First-principles data

With r2SCAN meta-GGA, we obtain for HfZrTa2Si2 (space group I4mm) a principal component of the electric field gradient at the hafnium site of -18.8 ×10²¹ V/m², a (V_xx − V_yy)/V_zz at the Hf site of 0.00, a magnitude of the Hf quadrupole coupling constant of 1528 MHz, a highest ν_NQR(Hf) of 328 MHz, a principal component of the electric field gradient at the zirconium site of -7.27 ×10²¹ V/m² and a (V_xx − V_yy)/V_zz at the Zr site of 0.00.
Calculations on Sr2ScNpO6 (space group P21/c) with HSE06 hybrid DFT yield a computed minimum direct band gap of 3.02 eV.
Calculations on copper selenate (space group Pnma) (at T = 300 K) with r2SCAN meta-GGA yield a κ_L along a in a single 100 nm grain of 2.3 W m⁻¹ K⁻¹, a lattice thermal conductivity along the b axis within a single 100 nm grain of 2.3 W m⁻¹ K⁻¹ and a single-grain lattice thermal conductivity κ_l (c axis, 100 nm grain) of 1.8 W m⁻¹ K⁻¹.
Calculations on tetragonal spinel Cu2GeO4 with r2SCAN meta-GGA yield a S11 + S12 at 0 K of 3.22 1/TPa, a S13 at 0 K of -3.49 1/TPa and a S33 at 0 K of 22.2 1/TPa.
With r²SCAN+rVV10, we obtain for KGeI2Cl (space group P21/m) an energy above the hull (EAH) of 51 meV/atom, an E_coh of 2.89 eV per atom, a ρ of 3.53 g/cc and a SOC-corrected formation energy of -1.039 eV per atom.
With r2SCAN meta-GGA, we obtain for Ba3SrMg2Te2O12 (space group R3m) a principal component of the electric field gradient at the strontium site of -1.06 ×10²¹ V/m², a (V_xx − V_yy)/V_zz at the Sr site of 0.00, a magnitude of the Sr quadrupole coupling constant of 7.85 MHz and a highest ν_NQR(Sr) of 1.31 MHz.
With r2SCAN meta-GGA, we obtain for Sc3Ag2Sn (space group Cmmm) an imaginary dielectric function ε_2 (interband only) at 3 eV of 8.8 and an imaginary dielectric function ε_2 (interband only) at 5 eV of 7.8.
With r²SCAN+U+rVV10, we obtain for Ti3TeCl7 (space group P3m1) a vacuum potential jump across the isolated layer of 0.08 eV, a net magnetic moment of the monolayer of 3 μB per formula unit, a monolayer thickness between outermost atomic centers of 3.32 Å, a lattice strain on going from bulk to free-standing monolayer of 0.2 %, a layer-to-layer distance in the crystal of 6.25 Å and a shortest interlayer contact of 3.68 Å.
With r²SCAN with HSE06 band edges, we obtain for an interstitial H atom (H(i)) in CsSm(CO3)2 (space group C2/c) (defect formation energy minimized over growth conditions) a defect formation energy at the valence band maximum (q = +1) of -1.74 eV and a defect formation energy at the valence band maximum (q = -1) of 5.60 eV.
With r²SCAN + SOC, we obtain for Li2CeAs2 (space group P-3m1) a valence-band spin splitting of 0.00 meV, a valence-band spin-splitting strength α_v of 0.00 eV Å, a spin-orbit-induced spin splitting in the conduction band of 0.00 meV and a conduction-band spin-splitting coefficient α of 0.00 eV Å.
Calculations on VPd2Au6 (space group C2/m) with r2SCAN meta-GGA yield an elastic tensor component C46 of -0.3 GPa.
Calculations on a freestanding sheet of SnP2O6F2 (space group P-3) (1 layer thick) with DFT-LDA yield a cleavage energy E_cl of 0.30 J/m2.
With r²SCAN+U, we obtain for Ca2MoO4 (space group Pbca) (at T = 600 K) a κ_L along a in a single 100 nm grain of 2.9 W m⁻¹ K⁻¹, a lattice thermal conductivity along the b axis within a single 100 nm grain of 2.8 W m⁻¹ K⁻¹ and a single-grain lattice thermal conductivity κ_l (c axis, 100 nm grain) of 2.5 W m⁻¹ K⁻¹.
Calculations on Fe on Hf's site in MgHfN2 (space group I41/amd) with r²SCAN, against HSE06's band edges yield a donor level below the CBM of 1.27 eV, an acceptor ionization energy of 0.86 eV and a depth of the defect's deepest level from the nearer band edge of 0.86 eV.
With r2SCAN meta-GGA, we obtain for Zr3PdNi3P4 (space group Pm) a Zr–neighbour distance averaged over the 11 closest atoms of 2.797 Å.
With r²SCAN+rVV10, we obtain for magnesium germanium arsenide (space group P3m1) a computed E_gap of 0.00 eV.
With r2SCAN meta-GGA, we obtain for IrAgIn4 (space group I4/mcm) a shear modulus μ of 21.7 GPa, an E of 60.2 GPa, a Poisson's ratio of 0.39, a ρ of 9.91 g/cc, a bulk modulus of 87.2 GPa and an elastic anisotropy index Aᵁ of 0.26.
Calculations on interstitial H (H(i)) in Cs4Mg3H10 (space group Cmce) (in equilibrium with the host's decomposition products) with r²SCAN with HSE06 band edges yield a formation energy (E_F = E_g/2) of 1.30 eV.
Calculations on DyPd2In (space group Fm-3m) with r2SCAN meta-GGA yield a ⟨V_Bader⟩(Dy) of 15.2 Å3, a ⟨V_Bader⟩(Pd) of 21.1 Å3 and a ⟨V_Bader⟩(In) of 19.0 Å3.
Calculations on CN2OSe2 (space group P212121) with rev-vdW-DF2 yield a ρ of 3.261 g/cc, a mean distance to the closest neighbouring atom of 1.548 Å, a unit-cell parameter a of 4.398 Å and a Se-site bond length averaged over the 2 nearest neighbours of 1.780 Å.
Calculations on BaCu(PO4)F (space group P212121) with r2SCAN meta-GGA yield an elastic tensor component C11 of 108 GPa, an elastic tensor component C12 of 57.9 GPa, an elastic tensor component C13 of 64.6 GPa, an elastic tensor component C22 of 153 GPa, an elastic tensor component C23 of 62.5 GPa and an elastic tensor component C33 of 143 GPa.
Calculations on B substituting for Si (B(Si)) in 6H-silicon carbide (2b site (1/3, 2/3, 0.17)) with HSE06 hybrid DFT (remark: further charges may be stable) yield a zero-phonon transition energy for electron capture by the q = 0 defect of 2.54 eV, a reorganisation energy λ for electron capture by a centre of charge 0 of 1.17 eV, a mean phonon energy ħω for electron capture at q = 0 of 60 meV, a lower bound to the Huang-Rhys S factor for electron capture at a centre in charge state 0 of 19.6, a classical electron capture barrier ΔE_b (initial charge 0) of 0.40 eV and a luminescence band maximum for radiative capture of an electron by the defect with charge 0 of 1.37 eV.
With DFT (PBEsol), we obtain for Nb substituting for Rh (Nb(Rh)) in L12 TaRh3 (on 1 of 24 sublattice sites) an electronic density of states near the Fermi level (within about 0.4 eV) of 0.625 states/eV per atom.
With r2SCAN meta-GGA, we obtain for YRh3Zn2 (space group P6/mmm) a DOS(E_F) of 0.57 per eV per atom.
With rev-vdW-DF2, we obtain for RhMnSe4 (space group C2/m) a net magnetic moment μ of 0.44 μ_B/atom.
Calculations on ScNi2Pd (space group P4/mmm) with r2SCAN meta-GGA yield an unscreened free-electron (Drude) plasma energy of 4.22 eV, a ħω of the lowest plasmon of 11.07 eV, an absorptance averaged over the solar spectrum in the opaque limit of 43 %, a T_lum (film thickness 10 nm) of 13 %, a hyperbolic spectral bandwidth Δ(ħω) of 0.00 eV and an average interband contribution to Im(ε) in the 800–2500 nm range of 21.
With r2SCAN meta-GGA, we obtain for Rh3CuB2 (space group C2/m) a ratio of absorption cross-section to particle volume for a small sphere suspended in water at wavelengths of 400 to 700 nm of 16 μm²/μm³ and a ratio of absorption cross-section to particle volume for a small sphere suspended in water at wavelengths of 700 to 1350 nm of 5.0 μm²/μm³.
With r2SCAN meta-GGA, we obtain for SrSeF (space group Immm) a ratio of absorption cross-section to particle volume for a small sphere suspended in water at wavelengths of 400 to 700 nm of 4.3 μm²/μm³ and a ratio of absorption cross-section to particle volume for a small sphere suspended in water at wavelengths of 700 to 1350 nm of 0.02 μm²/μm³.
Calculations on the (112) KGa2SbSe2 surface (space group P-4m2) with r²SCAN+rVV10 yield a surface energy σ of 0.42 J/m2.
Calculations on Ba2SrSn2O7 (space group I4/mmm) with r2SCAN meta-GGA yield an ε(0) of 24.1.
With r2SCAN meta-GGA, we obtain for MgGa2 (space group P6/mmm) an ε_1 at 633 nm of -42 and an absorptive part ε_2 of the complex permittivity for 633 nm light of 23.
With rev-vdW-DF2, we obtain for BaAg12 (space group C2/m) (remark: doubtful) an electronic density of states near the Fermi level (within about 0.4 eV) of 0.276 states/eV per atom.